We ran r2SCAN+rVV10 on Fm-3m Rh(110) on Pmc21 InGaN2(100) [wurtzite (11-20)] (remark: this method failed a lab check: work of separation) and found that its work per unit area to separate the interface into two free surfaces is 2.80 J/m^2.
When SrBi2OsO8 (Cmmm) is calculated with r²SCAN, the energy above the convex hull is 83 meV per atom, the cohesive energy is 4.55 eV/atom, the D_calc is 7.26 g cm⁻³ and the E_form (SOC) is -1.373 eV/atom.
When the (100) face of RuWO5 (Pmma) (3.8 Å thick film) is calculated with rev-vdW-DF2 (remark: doubtful), the density of states within about 0.2 eV of the Fermi energy is 0.515 states/eV per atom.
We ran PET-OMat-S (machine-learned potential) on Ti3VCr2N2 (P-3m1) and found that its lowest zone-center optical phonon frequency (negative if imaginary) is -73.67 1/cm.
We ran r²SCAN on ordered YGa0.5Al1.5 (Pmm2) and found that its density of states at the Fermi energy is 0.38 per eV per atom.
When AcInIO6 (P312) is calculated with r²SCAN, the density of states at the Fermi energy is 0.074 per eV per atom.
When Sc3Ga (Pm-3m) is calculated with r2SCAN+SOC, the formation enthalpy is -0.34 eV/atom.
When LaSO3Cl (P21/m) is calculated with PBEsol (remark: doubtful), the electron effective mass is 7.16 m_0.
We ran r²SCAN on Y2RuPdGa4 (Amm2) and found that its real part of the dielectric function at 633 nm is -0.01 and its ε2 at 633 nm is 16.
When ZnMnCr2O6 (R3) is calculated with r2SCAN+U, the Curie point temperature is 112 K, the MFA critical temperature Tc is 151 K, the θCW is 149 K, the spin wave (SW) bandwidth WSW is 46 meV, the spin-wave exchange stiffness D is 48 meV Å² and the exchange stiffness A is 1.8 pJ/m.
We ran HSE06 fit to orders, Monte Carlo on CdFe2Te4 (Pc) (transition: Curie) and found that its HSE06 Curie temperature by total-energy mapping is 708 K.
When Cs2CrS3 (Cmce) is calculated with r2SCAN+rVV10, the volume per atom is 32.5 Å³/atom.
We ran HSE06 on interstitial Ag in CaAg2O4 (I41/a) (remark: further charges may be stable) and found that its trap level Et − Ev (2+/3+) is 0.14 eV, its trap depth Ec − Et (2+/3+) is 2.34 eV, its trap level Et − Ev (1+/2+) is 1.13 eV and its trap depth Ec − Et (1+/2+) is 1.35 eV.
When Ni4Nb2O9 (Pnna) is calculated with r2SCAN+U, the formation enthalpy is -2.07 eV/atom.
We ran r2SCAN+U, corrected for spin-orbit coupling on Mn3Ta2O8 (I41/a) and found that its formation enthalpy is -2.68 eV/atom.
When Li2Tl2GeTe4 (Fmm2) is calculated with GLLB-SC, the calculated difference between the direct and fundamental band gaps (GLLB-SC) is 0.04 eV.
When NaSiH (P21/m) is calculated with WC, the calculated Eg is 0.39 eV.
We ran r2SCAN shifted to the HSE06 gap on AcGeSbO6 (P-31c) and found that its direct absorption onset at α = 1 μm⁻¹ is 5.77 eV, its calculated onset energy in excess of the band gap Eg is 0.60 eV, its direct absorption onset at α = 10 μm⁻¹ is 6.16 eV, its direct contribution to the absorption coefficient at 589 nm is 0.00 per μm and its theoretical maximum power conversion efficiency of a 0.5 μm thick solar cell from direct absorption is 0.0 %.
We ran r²SCAN on Ag5SeF4 (I4/m) and found that its worst-axis ρ0λ is 67.0 ×10⁻¹⁶ Ω m².
We ran r²SCAN on ordered CuIn0.5Ga0.5O2 (R-3m) and found that its compression modulus is 152 GPa.
We ran r²SCAN on Ni13As2 (P-1) and found that its formation enthalpy is -0.03 eV/atom.
We ran r²SCAN on HfIn2 (Cmcm) and found that its average atomic basin volume of hafnium from Bader analysis is 18.3 Å3 and its average atomic basin volume of indium from Bader analysis is 24.2 Å3.
When ordered FrMg0.5Zn0.5I3 (P-3m1) is calculated with PET-MAD-S 1.6 (machine-learned potential), the formation enthalpy is -1.43 eV/atom.
We ran PET-OMAD-S (machine-learned potential) on ScRh3B2 (P6/mmm) and found that its shear modulus (VRH average) is 96.60 GPa, its Hill-averaged Young's modulus is 253.4 GPa, its elastic constant C11 is 371.4 GPa, its elastic constant C12 is 110.8 GPa, its elastic constant C13 is 194.3 GPa and its elastic constant C33 is 278.7 GPa.